We ran r2SCAN on KNa2Pb in Fm-3m and found that its volume is 32.5 Å³ per atom.

When zinc-blende AlAs in F-43m (-1% uniaxial strain along [001]) is calculated with PBE+D3 (remark: doubtful: the result may have an error that comes from the set-up or the analysis), the mean electron mass is 0.34 electron masses. In experiments on unstrained AlAs (zincblende, F-43m), the electron mass is 0.35 m_e (X minimum).